Calculated properties

HSE06+D3 run on ordered Cd₀.₅Zn₀.₅Te (No. 122) finished: total (electronic + ionic) dielectric constant = 9.6
r²SCAN run on ordered Cs₀.₂₅K₀.₂₅Na₀.₅Li₃SiO₄ (No. 87) finished: total (electronic + ionic) dielectric constant = 9.7
GGA-PBEsol run on cesium potassium gold antimonide Cs₃K₂AuSb₂ (No. 166) finished: total (electronic + ionic) dielectric constant = 13.9
r2SCAN and r2SCAN+rVV10 run on ordered CdTe₀.₅Se₀.₂₅S₀.₂₅ (No. 121) finished: total (electronic + ionic) dielectric constant = 10.3
r²SCAN run on orthorhombic Y2TiO5 (Pnma) finished: total (electronic + ionic) dielectric constant = 14.8
r2SCAN+U and HSE06 run on iron scandium oxide FeScO₃ (No. 194) finished: total (electronic + ionic) dielectric constant = 24.5
r²SCAN run on InPOTeSe2 (P1) finished: total (electronic + ionic) dielectric constant = 9.2
r²SCAN run on magnesium indium gallium fluoride MgInGaF₆ (No. 149) finished: total (electronic + ionic) dielectric constant = 12.1
r²SCAN run on K-Cd-Pb compound K₂CdPb (No. 63) finished: total (electronic + ionic) dielectric constant = 18.3
GGA-PBEsol run on ordered Cs₀.₅Rb₀.₅PF₄ (No. 5), lattice parameters set to CsRbAs₂F₈ values finished: total (electronic + ionic) dielectric constant = 9.7
r2SCAN+U and HSE06 run on Ca₂NiTe₄O₁₀Cl₂ (No. 2) finished: total (electronic + ionic) dielectric constant = 15.2
r²SCAN run on barium palladium oxide BaPdO₃ (No. 186), ε_[112̄0] = +1.2%, uniaxial finished: total (electronic + ionic) dielectric constant = 15.1
GGA-PBEsol run on K₂LiAgThO₄ (No. 8) finished: total (electronic + ionic) dielectric constant = 12.6
r²SCAN run on Cu₃VTe₂S₂ (No. 35) finished: total (electronic + ionic) dielectric constant = 9.2
GGA-PBEsol run on ZrO2 (P42/nmc), +1.5% shear strain between [100] and [001] finished: total (electronic + ionic) dielectric constant = 50.4; vs experiment: unstrained ZrO2 (tetragonal, P42/nmc): static permittivity 26 (ceramic, 298 K, at 100 kHz)
r²SCAN run on ZnIn₂GeN₄ (No. 121) finished: total (electronic + ionic) dielectric constant = 12.4
r²SCAN run on Zr-Ru-Pd-Bi compound Zr₂RuPdBi₂ (No. 122) finished: total (electronic + ionic) dielectric constant = 27.4
r²SCAN run on ordered Cd₀.₅Mg₀.₅S₀.₅Se₀.₅ (No. 6) finished: total (electronic + ionic) dielectric constant = 7.9
r²SCAN run on tin dioxide (SnO₂) (No. 61) finished: total (electronic + ionic) dielectric constant = 10.2; vs experiment: SnO2 (cassiterite, P42/mnm): static permittivity 14 (natural mineral, dielectric-liquid separation method)
GGA-PBEsol run on BeCu₂SiS₄ (No. 121), under biaxial strain of +1% in the (100) plane finished: total (electronic + ionic) dielectric constant = 9.4
GGA-PBEsol run on barium zinc oxide BaZn₂O₃ (No. 71) finished: total (electronic + ionic) dielectric constant = 26.7
r²SCAN run on chalcopyrite cadmium silicon arsenide finished: total (electronic + ionic) dielectric constant = 13.9
LDA run on MgZnCuInS₄ (No. 82) (remark: doubtful) finished: total (electronic + ionic) dielectric constant = 9.6
r²SCAN run on Ag₂PdP₂O₇ (No. 15) finished: total (electronic + ionic) dielectric constant = 8.5